{"compound": "B2 ScRu", "space_group": "Pm-3m", "method": "DFT (r2SCAN)", "phonon energy below which half of the resistivity at 77 K lies [meV]": 16}